{"compound": "Ga2ZrHf", "space_group": "C2", "system": "(100) biaxial strain, ε_∥ = -4.5%, ε_⊥ = 0", "method": "DFT (PBEsol)", "calculated energy band gap [eV]": 0.00}
{"compound": "RuMnSrGe2", "space_group": "I-4m2", "method": "r2SCAN meta-GGA", "resistivity × MFP, worst axis [×10⁻¹⁶ Ω m²]": 30.0, "transport spin polarisation [%]": 5}
{"compound": "Pm-3m MgPd(111) on P6/mmm VB2(10-11)", "method": "r2SCAN+rVV10", "work of separation W_sep [J/m2]": 2.66, "shortest interatomic distance across the interface [Å]": 2.12, "Φ(MgPd) − Φ(VB2) [eV]": -0.330}
{"compound": "C10H18N2O2", "space_group": "P-1", "method": "r2SCAN+rVV10", "elastic constant C45 [GPa]": -1.1, "elastic constant C46 [GPa]": 0.9, "elastic constant C56 [GPa]": 1.0}
{"compound": "ZnCu3Pt2", "space_group": "Cmmm", "method": "r2SCAN meta-GGA", "resistivity × MFP, worst axis [×10⁻¹⁶ Ω m²]": 12.5}
{"compound": "Zn2MnBa2As2O2", "space_group": "I4/mmm", "method": "r2SCAN meta-GGA", "direction-averaged coefficient of linear thermal expansion (CLTE) at room temperature [×10⁻⁶ K⁻¹]": 15.8, "full-QHA average linear expansion coefficient α at room temperature [×10⁻⁶ K⁻¹]": 18.0, "electronic contribution to the thermal expansion coefficient [×10⁻⁶ K⁻¹]": -0.1, "mean Gruneisen coefficient γ(300 K)": 1.48, "thermal pressure coefficient at room temperature [MPa/K]": 3.0, "volumetric expansion from zero-point vibrations relative to the static lattice [% of volume]": 0.54}
{"compound": "Mn2PdO6", "space_group": "C2/m", "method": "r2SCAN+U+rVV10 shifted to the HSE06 gap", "principal refractive index at 589 nm (axis inclined 40° to c)": 2.32, "index of refraction for b-polarized light (589 nm)": 2.96, "principal refractive index at 589 nm (48° from a)": 3.01}
{"compound": "CoSi(111) (P213)/La2GeI2(0001) (R-3m)", "method": "r2SCAN+rVV10", "shortest interatomic distance across the interface [Å]": 2.64, "potential step due to the interface dipole [eV]": 0.62}
{"compound": "Li4Si3(BF4)4F12", "space_group": "I-43m", "method": "r2SCAN meta-GGA", "D_calc [g/cm^3]": 2.13, "ΔE vs. competing phases [meV atom⁻¹]": 22, "atomization energy per atom [eV per atom]": 5.02}
{"compound": "Ga2Ag2SeS3", "space_group": "C2", "method": "r2SCAN shifted to the HSE06 gap", "principal refractive index at 589 nm (21° from a)": 2.68, "index of refraction for b-polarized light (589 nm)": 2.72, "principal refractive index at 589 nm (axis inclined 49° to c)": 2.77}
{"compound": "Ba2PI", "space_group": "R-3m", "method": "r2SCAN meta-GGA", "D_calc [g/cm^3]": 4.40, "atomization energy per atom [eV per atom]": 3.89, "observed": "density = 4.48 g/cm³ (anti-α-NaFeO2 type)"}
{"compound": "PuAgRbBr6", "space_group": "P-31c", "method": "r2SCAN+U", "EFG V_zz (Rb) [×10²¹ V/m²]": -1.90, "Rb-site field-gradient asymmetry parameter": 0.17, "Rb quadrupolar coupling constant C_Q (absolute value) [MHz]": 6.13, "maximum rubidium nuclear quadrupole resonance (NQR) frequency [MHz]": 3.08, "EFG V_zz (Ag) [×10²¹ V/m²]": 0.93, "Ag-site field-gradient asymmetry parameter": 0.57}